{"formula": "Ba1 O6 Pb1 Sn1 Zr1", "sg": "F-43m", "xc": "GGA-PBE", "unit-cell volume (Z = 4) [Å³]": 580.0}